Within r2SCAN meta-GGA, zeolite Li-A(BW) (LiAlSiO4·H2O) is found to have a Li RMS displacement per axis at 298 K of 0.115 angstrom, an Al RMS displacement per axis at 298 K of 0.074 angstrom, a H RMS displacement per axis at 298 K of 0.256 angstrom, a Si RMS displacement per axis at 298 K of 0.073 angstrom and an O RMS displacement per axis at 298 K of 0.113 angstrom.
barium palladium chloride (BaPdCl6) (space group R-3m, #166) was studied in PET-OMat-S+D3(BJ) (machine-learned potential), where its B0 equals 27 GPa.
Within HSE06 hybrid DFT, rubidium zinc antimonide (Rb4Zn9Sb14) (space group P23, #195) is found to have a cell volume per atom of 30.4 Å³/atom.
Sc4VC4Br (space group R-3m) was studied in r2SCAN meta-GGA, where its calculated band-gap energy equals 0.00 eV.